Task: estimate the DFT-r2SCAN result for Ag3IF3 (C2/m, no. 12).
Answer: intensity reflection coefficient at 450 nm 6 %, intensity reflection coefficient at 550 nm 21 %, intensity reflection coefficient at 633 nm 35 % and intensity reflection coefficient at 650 nm 36 %